Computed values

* monoclinic HfO2, Zr_Hf-Cu_i complex: r2SCAN transition level above valence band (+3/+2) 0.36 eV, transition level above valence band (+2/+1) 1.69 eV, transition level above valence band (+1/-1) 3.93 eV
* pseudocubic Si3P4 (P-43m), B on Si's site: DD-RSH-CAM transition level above valence band (0/-1) 0.33 eV, transition level below conduction band (0/-1) 0.59 eV
* wurtzite AlN, Hf_Al-Ti_Al complex: r2SCAN (remark: at or just beyond a band edge in HSE06) transition level above valence band (-1/-2) 5.11 eV
* Ba2Ti4O9F2 (C2/m, #12), N_O center, site 4i at 0.35 0 0.44: DD-RSH-CAM transition level above valence band (+1/0) 1.10 eV, transition level below conduction band (+1/0) 4.32 eV, transition level above valence band (0/-1) 2.91 eV, transition level below conduction band (0/-1) 2.51 eV
* chalcopyrite CuAlSe2 (I-42d), Se vacancy: r2SCAN with HSE06 band edges transition level above valence band (+2/0) 0.47 eV, transition level below conduction band (+2/0) 1.81 eV, transition level above valence band (0/-1) 1.59 eV, transition level below conduction band (0/-1) 0.69 eV, transition level above valence band (-1/-2) 2.12 eV, transition level below conduction band (-1/-2) 0.16 eV
* ZnIn2Se2S2 (P1, #1), V_In center, site 1a at 0.5 0.49 0.0: HSE06 (remark: further charges may be stable) transition level above valence band (+3/+1) 0.31 eV, transition level below conduction band (+3/+1) 1.87 eV, transition level above valence band (+1/-1) 1.14 eV, transition level below conduction band (+1/-1) 1.04 eV, transition level above valence band (-1/-2) 1.52 eV, transition level below conduction band (-1/-2) 0.66 eV
* Sr2MgH6 (P-3m1, #164), Cr_Mg center: HSE06 transition level above valence band (+4/+1) 0.98 eV, transition level below conduction band (+4/+1) 2.74 eV, transition level above valence band (+1/0) 2.48 eV, transition level below conduction band (+1/0) 1.24 eV, transition level above valence band (0/-1) 3.25 eV, transition level below conduction band (0/-1) 0.47 eV
* ferroelectric LiNbO3, V_O center: HSE06 (remark: further charges may be stable) transition level above valence band (+2/+1) 4.13 eV, transition level below conduction band (+2/+1) 0.99 eV, transition level above valence band (+1/0) 4.49 eV, transition level below conduction band (+1/0) 0.63 eV
* Li2Pt(IO3)6 (P3), O vacancy, site 3d at 0.22 0.12 0.22: r2SCAN with HSE06 band edges (remark: further charges may be stable) transition level above valence band (+2/+1) 1.40 eV, transition level below conduction band (+2/+1) 2.14 eV, transition level above valence band (+1/0) 1.42 eV, transition level below conduction band (+1/0) 2.11 eV
* FeSi4As4 (P1, #1), V_As center, site 1a at 0.16 0.02 0.31: r2SCAN with HSE06 band edges (remark: further charges may be stable) transition level above valence band (+1/0) 0.73 eV, transition level below conduction band (+1/0) 1.01 eV, transition level above valence band (0/-1) 0.99 eV, transition level below conduction band (0/-1) 0.76 eV, transition level above valence band (-1/-3) 1.37 eV, transition level below conduction band (-1/-3) 0.38 eV
* BiAl2S4 (P4/nnc), Br on S's site: HSE06 transition level above valence band (+1/-1) 2.52 eV, transition level below conduction band (+1/-1) 0.85 eV
* Mg2HgCdSe4 (I-42m), Hg vacancy: DD-RSH-CAM (remark: further charges may be stable) transition level above valence band (+4/+2) 0.14 eV, transition level below conduction band (+4/+2) 2.44 eV, transition level above valence band (+2/0) 1.06 eV, transition level below conduction band (+2/0) 1.52 eV, transition level above valence band (0/-2) 1.27 eV, transition level below conduction band (0/-2) 1.31 eV